Calculated properties

Q: What does r2SCAN give for Zn₂ZrGe in I4/mmm?
A: The density of states within about 0.2 eV of the Fermi level is 0.432 states/eV per atom, the mean Fermi velocity is 5.431 10⁵ m/s, the Drude plasma energy (mean over directions) is 5.072 eV, the Drude plasma energy (in the basal plane) is 5.102 eV, the Drude plasma energy (along c) is 5.012 eV and the resistivity times mean free path, ρλ (mean over directions) is 13.62 10⁻¹⁶ Ω m².

Task: estimate the r²SCAN+rVV10 result for the Pd (111)/LaOBr (001) (matlockite structure) interface.
Answer: spacing 2.42 Å

Q: What does r2SCAN give for AlInZn₂La₄ in R3̄m?
A: The formation energy is -0.4 eV per atom.

Task: estimate the r2SCAN result for the (001) face of Al₄NiCa in Pmma.
Answer: adsorption energy of whole NH3 in r2SCAN -0.82 eV

Task: estimate the HSE06 result for Ag₃KTe₂ in C2/m.
Answer: calculated least direct gap 0.99 eV and calculated band gap with spin-orbit coupling 0.80 eV

Task: estimate the HSE06 (on a learned potential's structures, which DFT didn't relax again where its forces were small, with any size correction from that potential's own relaxations, and in HSE06's lattice) result for brownmillerite Sr2In2O5 in Ima2 (remark: here with no correction for the supercell's size).
Answer: migration barrier for interstitial Cu along the easiest path, by HSE06 0.376 eV

Task: estimate the r2SCAN result for Mn₆DyGe₆ in P6/mmm.
Answer: field gradient Vzz (Mn) -4.21 ×10²¹ V/m², field gradient's asymmetry (Mn) 0.73, quadrupole coupling size (Mn) 33.6 MHz and highest NQR line (Mn) 9.29 MHz

Task: estimate the r2SCAN result for Al₂Y₄P in C2/m.
Answer: shear modulus 27.5 GPa, Young's modulus 72.2 GPa, Poisson ratio 0.31, density 4.01 g/cm³, hydrostatic bulk modulus 62.3 GPa and universal anisotropy index 6.7